Simulation summary

According to r²SCAN, orthorhombic magnesium metasilicate perovskite has a bulk modulus of 257 GPa. As measured, MgSiO3 (Pnma) has a bulk modulus of 245 GPa (orthorhombic perovskite, Brillouin spectroscopy). At the r2SCAN+rVV10 level, K2S3U [C2/m] shows a bulk modulus of 39 GPa. At the r²SCAN level, RhCo2 [Fd-3m] shows a bulk modulus of 228 GPa. At the r²SCAN level, Ge4Hf4O20PbSr3 [P-1] shows a bulk modulus of 112 GPa. At the r²SCAN level, IrLa3Mg3Pt2 [P-62m] shows a bulk modulus of 77 GPa. At the r²SCAN level, Sr3Ge2B6O16 [P-1] shows a bulk modulus of 92 GPa. At the r²SCAN level, IrPd4Ti5 [P4/mmm] shows a bulk modulus of 176 GPa. At the vdW-DF-cx level, Er [P63/mmc] shows a bulk modulus of 46 GPa. In the lab, Er (P63/mmc) shows a bulk modulus of 41.07 GPa (hexagonal close-packed). According to GGA-PBEsol, F6PbRb2Zn [Fm-3m] has a bulk modulus of 59 GPa. According to r2SCAN+U, namansilite (MnNaO6Si2) has a bulk modulus of 129 GPa. At the r2SCAN+rVV10 level, stannite Ag2SnTe4Zn shows a bulk modulus of 46 GPa. According to r²SCAN, MoNb2Ta [F-43m] has a bulk modulus of 206 GPa. At the GGA-PBEsol level, CuPtTiZn [I-4m2] shows a bulk modulus of 177 GPa. According to r²SCAN, GeRu5Ti4 [P4/mmm] has a bulk modulus of 234 GPa. According to r²SCAN, Hf5N6Nb [C2/m] has a bulk modulus of 284 GPa. According to r²SCAN, FeHf2Pt [P4/mmm] has a bulk modulus of 170 GPa. According to r²SCAN, La3Cu2In9 [Immm] has a bulk modulus of 63 GPa. At the r2SCAN+rVV10 level, La2P2Y [P4/mbm] shows a bulk modulus of 74 GPa. According to r²SCAN, Li2Ca2IF5 [P4/nmm] has a bulk modulus of 32 GPa. At the r²SCAN level, HfInPt6 [P4/mmm] shows a bulk modulus of 230 GPa. At the r²SCAN level, LaNiRhSn2 [P4/nmm] shows a bulk modulus of 110 GPa. At the SevenNet-0 (machine-learned potential) level, Al3CoHf3Rh2 [P-62m] (remark: doubtful: it relaxed to a cell whose proportions differ from the given one's by over 8%) shows a bulk modulus of 148 GPa. According to r²SCAN, AgSScSe [R3m] has a bulk modulus of 69 GPa. According to r²SCAN, Pt12Sn3Zn [P4/mmm] has a bulk modulus of 225 GPa. According to GGA-PBEsol, AlB7N4P4 [P3m1] has a bulk modulus of 202 GPa. According to r2SCAN+rVV10, C28H38Br2Cu2N2P2PtS2 [P-1] has a bulk modulus of 11 GPa. At the r2SCAN+rVV10 level, AlAs4In3 [P-43m] shows a bulk modulus of 64 GPa. According to r²SCAN, Sc2Ag2Cu2InGa [P-4m2] has a bulk modulus of 105 GPa. At the r²SCAN level, Al3Cu2HfNiTi2 [Amm2] shows a bulk modulus of 144 GPa. At the PET-OMAD-S (machine-learned potential) level, RuTi2Zr [P4mm] shows a bulk modulus of 127 GPa. At the MACE-MPA-0 (machine-learned potential) level, Co2SSb2Te [P21] shows a bulk modulus of 101 GPa. At the r2SCAN+rVV10 level, Si3Sn [P-4m2] shows a bulk modulus of 80 GPa.